DFT results

Compound & Symmetry & Functional & Result \\
\hline
Au₃SBr & R3m & vdW-DF3-opt2 & volume of the unit cell (hexagonal axes) 379.5 Å³; number of atoms in the cell 15 \\
KAg₂SbS₄ & I4̄2m & HSE06 & volume of the unit cell (16 atoms) 418.7 Å³ \\